{"formula": "CuHg2AlTe4", "sg": "Pmn21", "case": "neutral Al vacancy, Al-rich", "xc": "r²SCAN+rVV10", "formation energy [eV]": 2.21}